Computed values

- CuScS2 (space group C2/m): r2SCAN cell volume V 290.6 Å³, number of atoms in the cell 16, volume per atom 18.16 Å³